YHf2Ir2 (space group I4/mmm) by DFT-r2SCAN → computed band-gap energy 0.00 eV
β-lithium gallium oxide by GW (G0W0@r²SCAN) → computed band-gap energy 6.20 eV [measured: band gap 5.2 eV]
AcLi2KSb2 (space group #164) by DFT-HSE06 → computed band-gap energy 1.20 eV
PdRb2Se2 (space group #71) by DFT-HSE06 → computed band-gap energy 1.81 eV
mercury(II) iodide nitrate (space group #62) by DFT-HSE06 → computed band-gap energy 3.69 eV
Ga2Pd5Sc (space group #139) by DFT-r2SCAN → computed band-gap energy 0.00 eV
AgReO4 (space group I-4) by DFT-PBEsol → computed band-gap energy 2.86 eV
RuTiZrSr3O9 (space group #38) by DFT-HSE06 → computed band-gap energy 0.00 eV